At the SevenNet-0 (machine-learned potential) level, LaScO$_{3}$ (lanthanum scandium oxide) [P3m1] shows a unit cell volume (5 atoms) of 71.28 Å³. According to DFT-r2SCAN, Ba$_{2}$LuScAu$_{2}$Te$_{6}$ [C2/m] has a unit cell volume of 748.2 Å³ and a number of atoms in the cell of 24. According to DFT-r2SCAN, Pt$_{3}$B (platinum boride) [P6/mmm] has a unit cell volume of 140.2 Å³ and a number of atoms in the cell of 8. At the r2SCAN+rVV10 level, Na$_{2}$PaSb$_{2}$Se$_{6}$ [C2/m] shows a unit cell volume of 612.7 Å³ and a number of formula units Z of 2. At the DFT (LDA) level, Na$_{4}$ZrCO$_{6}$ [C2] shows a unit cell volume (24 atoms) of 321.3 Å³. At the DFT-r2SCAN level, GaTa$_{4}$Se$_{8}$ (gallium tantalum selenide) [F$\bar{4}$3m] shows a unit cell volume (Z = 4) of 1138 Å³. According to DFT-r2SCAN, BaGd2Mn2O7 [P42/mnm] has a unit cell volume (Z = 4) of 612.0 Å³. According to DFT-r2SCAN, YGaF6 [Fm-3m] has a unit cell volume of 535.5 Å³, a number of atoms in the cell of 32 and a volume per atom of 16.73 Å³. According to r2SCAN+rVV10, Hg2Sb3I [C2/c] has a unit cell volume (24 atoms) of 780.2 Å³ and a volume per atom of 32.51 Å³. At the DFT-r2SCAN level, AgHgVO$_{4}$ (silver mercury vanadium oxide) [C2/c] shows a unit cell volume (28 atoms) of 415.2 Å³. According to MACE-MPA-0+D3(BJ) (machine-learned potential), Mo$_{2}$SeS$_{3}$ [Cm] has a unit cell volume of 438.7 Å³, a number of formula units Z of 4 and a volume per atom of 18.28 Å³. According to DFT-r2SCAN, V7Ir [Im-3m] has a unit cell volume of 211.6 Å³, a number of formula units Z of 2 and a volume per atom of 13.22 Å³. According to r2SCAN+U, La$_{4}$Zn$_{2}$TaVO$_{12}$ [P$\bar{1}$] has a unit cell volume of 254.2 Å³ and a number of atoms in the cell of 20. At the WC level, Ga3AlP2As2 [Fmm2] shows a unit cell volume of 699.5 Å³ and a number of formula units Z of 4. At the DFT-PBEsol level, In$_{4}$AlAs$_{3}$Sb$_{2}$ [Cm] shows a unit cell volume (20 atoms) of 587.8 Å³ and a volume per atom of 29.39 Å³. At the DFT-r2SCAN level, Bi$_{15}$Sc$_{16}$TcO$_{48}$ (bismuth scandium technetium oxide) [R3] shows a unit cell volume (hexagonal axes, Z = 3) of 3254 Å³. According to DFT-r2SCAN, MnMoN (manganese molybdenum nitride) [I4$_{1}$md] has a unit cell volume of 139.3 Å³ and a number of atoms in the cell of 12. According to MACE-MPA-0 (machine-learned potential), GeSiP$_{2}$O [Cc] has a unit cell volume of 392.6 Å³, a number of formula units Z of 4 and a volume per atom of 19.63 Å³. According to DFT-r2SCAN, PbBi$_{2}$S$_{4}$ (lead bismuth sulfide) [Cmcm] has a unit cell volume of 736.4 Å³, a number of formula units Z of 4 and a volume per atom of 26.30 Å³. At the DFT-PBEsol level, Mg$_{2}$Zr$_{3}$O$_{8}$ (magnesium zirconium oxide) [C2/m] shows a unit cell volume of 333.6 Å³ and a number of formula units Z of 2. According to PET-OMat-S+D3(BJ) (machine-learned potential), Li$_{4}$RuIrO$_{6}$ (lithium ruthenium iridium oxide) [C2] has a unit cell volume of 210.8 Å³ and a number of formula units Z of 2. According to DFT-r2SCAN, MgPTe$_{3}$ [R$\bar{3}$] has a unit cell volume (hexagonal axes) of 945.3 Å³, a number of formula units Z of 6 and a volume per atom of 31.51 Å³. At the DFT-r2SCAN level, the Sr-Au-In-Sn compound Sr$_{2}$Au$_{3}$InSn$_{4}$ [P$\bar{4}$m2] shows a unit cell volume of 257.8 Å³ and a number of formula units Z of 1. According to rMS-RPBEl, the Nb-Mo-Ag-Al compound NbMoAgAl$_{5}$ [Pmm2] has a unit cell volume (Z = 1) of 126.4 Å³.